Calculated properties

## Cr5Cu (P4/mmm, no. 123)
BLYP results
DOS within ~0.2 eV of E_F: 1.032 states/eV per atom